First-principles data

| Formula | Space group | Functional | Magnetic moment [μB per formula unit] |
|---|---|---|---|
| monoclinic Cs₂GeSe₃ | C2/m, No. 12 | r²SCAN+rVV10 | 0.00 |